Simulation summary

r²SCAN run on intermetallic Hf3Nb2Ir3 (P6_3/mcm, #193) finished: net moment = 0.00 μB/formula unit
r²SCAN run on In2Ti4N3 (indium titanium nitride) (R-3m, #166) finished: net moment = 0.00 μB/formula unit
r2SCAN+rVV10 run on silver(II) hexafluoroantimonate (P-1, #2) (remark: the magnetic order is undecided) finished: net moment = 0.00 μB/formula unit
PBEsol+SOC run on DyRh2PtB (P4/mmm) (remark: another spin order may be lower) finished: net moment = 4.84 μB/formula unit